First-principles data

r2SCAN with HSE06 band edges gives interstitial Nb in sulvanite Cu3NbS4 [P-43m] (in the growth that favours it most) a formation energy with Fermi level at valence band top (charge -2) of 10.36 eV.